Computed values

At the r2SCAN with HSE06 band edges level, a Si-for-vanadium substitution (Si_V) in Ca2VO4Cl (#57) (remark: further charges may be stable) shows a zero-phonon transition energy for electron capture by the q = 0 defect of 3.30 eV, a relaxation energy E_rel (electron capture, initial charge 0) of 1.34 eV, a mean phonon energy ħω for electron capture at q = 0 of 59 meV, a Huang–Rhys factor S (lower bound, electron capture, q = 0) of 22.6, a classical barrier for electron capture by multiphonon emission at a center of charge 0 of 0.72 eV and a vertical emission energy for radiative electron capture by the 0 state of 1.96 eV.

At the r2SCAN with HSE06 band edges level, a missing Zn atom (VZn) in ordered Mg0.5Cd0.25Zn0.25O (#121) (remark: further charges may be stable) shows a zero-phonon transition energy for electron capture by the q = -1 defect of 0.73 eV, a relaxation energy E_rel (electron capture, initial charge -1) of 0.74 eV, a mean phonon energy ħω for electron capture at q = -1 of 54 meV, a Huang–Rhys factor S (lower bound, electron capture, q = -1) of 13.7 and a classical barrier for electron capture by multiphonon emission at a center of charge -1 of 0.00 eV.